First-principles data

ordered Hf₀.₈Zr₀.₂N in I4/m was studied in r2SCAN, where its difference in %R between polarizations (λ = 633 nm) equals 1 points, its ⟨ε2^inter⟩ (λ = 800–2500 nm) equals 16.1, its volume-normalized absorption cross-section of a small spherical particle in water, averaged over λ = 700–1350 nm equals 0.6 μm² per μm³ and its volume-normalized absorption cross-section of a small spherical particle in water, averaged over λ = 400–700 nm equals 67.5 μm² per μm³.
Hf₂MgS₄ in Fd3̄m was studied in r2SCAN, where its difference in %R between polarizations (λ = 633 nm) equals 0 points, its ⟨ε2^inter⟩ (λ = 800–2500 nm) equals 7.4, its volume-normalized absorption cross-section of a small spherical particle in water, averaged over λ = 700–1350 nm equals 31.8 μm² per μm³ and its volume-normalized absorption cross-section of a small spherical particle in water, averaged over λ = 400–700 nm equals 5.3 μm² per μm³.
ReMgSr₂O₆ in C2/m was studied in r2SCAN, where its difference in %R between polarizations (λ = 633 nm) equals 1 points, its ⟨ε2^inter⟩ (λ = 800–2500 nm) equals 0.5, its volume-normalized absorption cross-section of a small spherical particle in water, averaged over λ = 700–1350 nm equals 1.08 μm² per μm³ and its volume-normalized absorption cross-section of a small spherical particle in water, averaged over λ = 400–700 nm equals 0.4 μm² per μm³.